Computed values

We ran r2SCAN meta-GGA on Ag₅SrF₈ (I4̄m2) and found that its E_hull is 42 meV/atom, its crystal binding energy relative to isolated atoms is 3.48 eV atom⁻¹ and its crystal density is 6.20 g/cm³.
When non-crystalline Si-Sr-Al-O (cation ratio Si:Sr:Al = 61:20:19) is calculated with r2SCAN+rVV10 (remark: a learned potential made the glass), the volumetric mass density is 2.85 g/cm³.